First-principles data

Q: What does r2SCAN+rVV10 with HSE06 band edges give for S on O's site in α-V2O5 (Pmmn) (site 4e at 0.25 0.1 0.49, in the growth that favours it most) (remark: further charges may be stable)?
A: The formation energy with Fermi level at valence band top (charge +4) is -4.69 eV, the formation energy with Fermi level at valence band top (charge +3) is -2.35 eV, the formation energy with Fermi level at valence band top (charge +1) is 2.59 eV and the formation energy with Fermi level at valence band top (charge 0) is 4.31 eV.

Task: estimate the PET-OMat-S (machine-learned potential) result for Ga<sub>2</sub>Al<sub>2</sub>PSb<sub>3</sub> (Amm2, No. 38).
Answer: lowest optical phonon at the zone centre (negative if imaginary) 34.61 cm⁻¹, mean lattice thermal conductivity at 300 K 14.29 W/(m K) and mean lattice thermal conductivity at 300 K with a single isotope of each element 14.58 W/(m K)